DFT results

NdS2 (space group P21/c)
functional: r2SCAN+rVV10
conventional cell volume: 262.6 Å³
number of formula units Z: 4

HfGeS3 (space group Pnma)
functional: HSE06+D3
unit cell volume (20 atoms): 434.4 Å³

Ni(NH3)2I2 (space group Imm2)
functional: r2SCAN+rVV10
conventional cell volume (22 atoms): 347.8 Å³
volume per atom: 15.81 Å³

Fe3SnC (iron tin carbide) (space group Pm-3m, No. 221)
functional: PBEsol
cell volume: 54.10 Å³
number of formula units Z: 1

SrBaSi8O18 (space group P312, No. 149)
functional: rigid-ion Morse (force field)
volume of the conventional unit cell: 358.5 Å³
number of formula units Z: 1
volume per atom: 12.80 Å³

SnPb2S2Te (space group I4/mmm, No. 139)
functional: rMS-RPBEl
cell volume V (12 atoms): 345.0 Å³

AlGaB2P4 (space group Amm2, No. 38)
functional: vdW-DF2
conventional cell volume (16 atoms): 267.9 Å³
volume per atom: 16.75 Å³

Ti3ON3 (space group I-43m)
functional: r2SCAN
cell volume V (56 atoms): 596.4 Å³

Nb2Ni3Pd3 (space group P21/m)
functional: r2SCAN
cell volume V (Z = 2): 220.3 Å³
volume per atom: 13.77 Å³

VSn4 intermetallic (space group Cmmm, No. 65)
functional: r2SCAN
cell volume (Z = 2): 248.1 Å³

NaAgBiSnO6 (space group C2)
functional: r2SCAN
unit cell volume (Z = 2): 292.8 Å³

Ga2In4Se5S (space group Cm, No. 8)
functional: PBE+D3(BJ)
unit cell volume (Z = 2): 646.9 Å³